crystal	space group	system	functional	remark	result
CsZnScTe₃	Cmcm	-	hybrid DFT (HSE06)	-	calculated minimum vertical gap between the valence and conduction bands 1.73 eV; calculated SOC-corrected band gap 1.46 eV; calculated smallest same-k valence-to-conduction gap with SOC 1.46 eV
MoSTe/InSe bilayer	-	-	r2SCAN+rVV10 with HSE06 band edges	this method failed a lab check: barrier for holes	valence band offset (bottom layer relative to the top layer) -1.65 eV
MoCo	Pm-3m	-	EAM (force field)	not the ground state	Hill-averaged shear modulus G_H 76.90 GPa; E_Hill 202.8 GPa; elastic stiffness constant C11 255.3 GPa; elastic stiffness constant C12 151.2 GPa; elastic stiffness constant C44 99.90 GPa; Poisson's ratio (Voigt–Reuss–Hill average) 0.318
(110)-oriented Ta₄N₅ surface	I4/m	TaN-terminated, with TaN beneath	DFT (r2SCAN)	-	work function φ 3.2 eV
MgB7	Imma	-	r2SCAN with the gap of HSE06, with independent particles	-	largest principal refractive index at 1550 nm 2.98
Sc₄Mg₃Ag₃	P6₃/mmc	-	DFT (r2SCAN)	the magnetic order is undecided	maximum local magnetic moment 0.23 Bohr magnetons; saturation magnetisation μ_0M_s 0.08 T; spin polarization ratio at the Fermi energy (absolute value) 9 %; E(lowest non-FM order) − E(FM) 2 meV per magnetic atom
BaCaSe₂	R3m	-	hybrid DFT (HSE06)	-	calculated band gap 2.8 eV
Mg₂PdSn	P4/mmm	119Sn Mössbauer spectrum	DFT (r2SCAN)	-	Sn isomer shift δ (vs. CaSnO₃ or SnO₂) 2.42 mm/s; quadrupole splitting ΔE_Q of Sn 0.48 mm/s; V_zz(Sn) -5.76 ×10²¹ V/m²; asymmetry parameter of the electric field gradient at Sn 0.00
Zr₂NiPdCu₂Ga₂	P4̄m2	-	DFT (r2SCAN)	-	shear modulus 34.5 GPa; Young's modulus of elasticity 96.2 GPa; Poisson's ratio σ 0.40; density 8.50 g/cm^3; bulk modulus (K) 153 GPa; universal anisotropy index (5G_V/G_R + K_V/K_R − 6) 1.1
AgZn2InSe4	Pm	-	DFT-PBEsol	-	⟨d_NN⟩ (In site, 4-fold coordination) 2.617 Å
chalcopyrite CuGaTe₂	I4̄2d	-	DFT (r2SCAN)	without LO-TO splitting	highest optical phonon frequency at Γ 205 1/cm
Pd₂ZnIn₂	P3̄m1	-	DFT (r2SCAN)	-	absorption cross section per unit volume of a small sphere in water from 400 to 700 nm 17 μm²/μm³; absorption cross section per unit volume of a small sphere in water from 700 to 1350 nm 8.3 μm²/μm³
Ca₂Rh₂O₇	Fd3̄m	-	DFT (r2SCAN)	-	DOS at E_F 0.47 per eV per atom
η-Mn₃N₂	-	-	PBEsol+DMFT at 600 K with a fixed double counting, paramagnetic	-	band gap of the paramagnetic state from DMFT 0.0 eV; largest unscreened (instantaneous) local moment along one axis within DMFT 3.82 Bohr magnetons; largest long-lived local moment along one axis in paramagnetic DMFT 3.62 Bohr magnetons
Sc₁₀Sn₃Bi₃	P6̄2m	-	DFT (r2SCAN)	-	saturation magnetisation μ_0M_s 0.12 T; degree of spin polarisation at the Fermi energy 7 %
MgSc₂CSb	P4/mmm	-	hybrid DFT (HSE06)	-	volume per atom 18 Å3/atom
Y5SnS5	C2/m	-	r2SCAN+rVV10	-	elastic constant C46 -1.5 GPa
Ra₂SiSb₄	I4̄2d	-	DFT (r2SCAN)	-	bulk modulus K 33 GPa
NbV₃Mo₄	P4/mmm	-	DFT (r2SCAN)	-	plasma frequency 7.58 eV; square root of the mean-square Fermi velocity 7.41 ×10⁵ m/s; resistivity–mean free path product (ρλ) 6.69 ×10⁻¹⁶ Ω m²; minimum plasma frequency 7.57 eV; highest plasma frequency ω_p in any direction 7.59 eV; resistivity × MFP along the best axis 6.65 ×10⁻¹⁶ Ω m²
PtLiZn	I4mm	on the lattice of PtAuZn	DFT (r2SCAN)	-	electron-phonon resistivity at 300 K 11 μΩ cm
FrMnBr₃	P6₃/mmc	Te_Br, 1 in 18	DFT (r2SCAN)	not the ground state	length of lattice vector a 7.787 Å; c 6.576 Å; average distance from the dopant site to its 2 nearest neighbors 2.719 Å; volume change per atom 0.614 %
C₁₂H₁₂N₁₀NiO₄S₂	P1̄	-	r2SCAN+rVV10	-	pressure coefficient of the band gap dE_g/dP -6.7 meV/GPa; calculated change in band gap per unit volumetric strain 0.10 eV; calculated dE_g^dir/d ln V 0.22 eV; log-log slope of magnetic moment versus volume 0.01; bulk modulus (K) 15.6 GPa
Pd₆GaAs	P4/mmm	-	DFT (r2SCAN)	metallic, and in good metals electrons carry most of the heat	ratio of bulk modulus to shear modulus 3.75; longitudinal sound velocity 4.65 km s⁻¹; transverse sound velocity 2.06 km s⁻¹; average sound speed v_avg 2.33 km s⁻¹; Debye temperature θ_D 282 K; minimum phonon thermal conductivity 0.81 W/(m K)
LaCdSbO	P4/nmm	-	DFT (r2SCAN)	-	abs(C_Q) for O 0.241 MHz; frequency of the uppermost O NQR line 0.072 MHz